Task: estimate the r²SCAN result for YCo2B2 (P-1).
Answer: yttrium 4d density of states at the Fermi energy per eV per yttrium atom 0.42, cobalt 3d density of states at the Fermi energy per eV per cobalt atom 0.57 and boron 2p density of states at the Fermi energy per eV per boron atom 0.15

Q: What does r2SCAN+rVV10 give for C6H7ClIN (Pca21)?
A: The energy above the convex hull is 182 meV atom⁻¹, the atomisation energy per atom is 4.53 eV atom⁻¹, the density is 1.99 g/cm³ and the heat of formation with spin-orbit effects included is -0.141 eV atom⁻¹.

Task: estimate the r²SCAN result for Li2CdSiO4 (Pmn21).
Answer: Kurtz–Perry effective second-harmonic generation coefficient d_KP 0.36 pm/V, maximum SHG coefficient d for parallel pump and harmonic polarizations 0.57 pm/V and Miller coefficient 0.042 pm/V

Task: estimate the r²SCAN result for WMo2TiSe8 (P3m1) (+1.2% uniaxial strain along [11-20]).
Answer: density of states within about 0.4 eV of the Fermi energy 0.147 states/eV per atom

Q: What does r2SCAN+U+rVV10 give for KBiCrCl6 (C2/c)?
A: The chromium 3d band centre (filled states only, valence band top at zero) is -1.92 eV, the number of 3p electrons per chlorine atom in filled states is 5.5 and the chlorine 3p band centre (filled states only, valence band top at zero) is -3.62 eV.

Task: estimate the r²SCAN result for Ti2Ni2PtCuAl2 (P-4m2).
Answer: wavelength of the dip in R(λ) 650 nm and reflectivity at the bottom of the spectral dip 41 %

Task: estimate the r²SCAN result for the (111) surface of WMo2 (Fmmm) (ending in Mo over W).
Answer: mean in-plane tensile surface stress 2.7 N/m

Task: estimate the r²SCAN result for RbBa2SbO5 (Immm).
Answer: electric field gradient (EFG) V_zz at rubidium nuclei 9.87 ×10²¹ V/m², Rb quadrupolar asymmetry parameter η_Q 0.26, modulus of the rubidium nuclear quadrupole coupling e²Qq/h 31.9 MHz, Rb NQR frequency ν_NQR (highest line) 16.1 MHz, electric field gradient (EFG) V_zz at barium nuclei 10.1 ×10²¹ V/m² and Ba quadrupolar asymmetry parameter η_Q 0.88

Q: What does r²SCAN give for Hf2Pd2InSb (I-42d)?
A: The electron band mass is 0.55 m_0.

Task: estimate the GGA-PBEsol result for Zn2Si2Bi3Sb (C2).
Answer: lowest optical phonon frequency at Γ (imaginary shown as negative) 32.96 1/cm

Q: What does r2SCAN + SOC give for Te3Se4 (C2/m) (remark: The undoped crystal's own electrons and holes change the coefficient by 10 μV/K or more up to 10²¹ per cm³ at 300 K, up to 10²¹ at 600 K and up to 10²¹ at 900 K, and the second set's often at heavier doping and lower temperature too. Those values, of which some even have their sign reversed, hang on the overlap, and on giving electrons and holes the same relaxation time. r2SCAN can close a real gap. HSE06 gives these bands no gap)?
A: The undoped electrical conductivity normalised by relaxation time τ (third principal axis, 300 K) is 40 ×10¹⁸ per Ω m s, the undoped electrical conductivity normalised by relaxation time τ (third principal axis, 600 K) is 39 ×10¹⁸ per Ω m s and the undoped electrical conductivity normalised by relaxation time τ (third principal axis, 900 K) is 37 ×10¹⁸ per Ω m s.

Task: estimate the r²SCAN result for the (015) facet of TiW2Re (Immm).
Answer: work function 4.11 eV